First-principles data

Calculations on Sr3Cu2Sc2O5S2 in I4/mmm, No. 139 with r²SCAN yield a VB1–VB2 splitting of 0.00 eV. Calculations on CsErGeSe3 in P21/m, No. 11 with r2SCAN+rVV10 yield a VB1–VB2 splitting of 0.39 eV.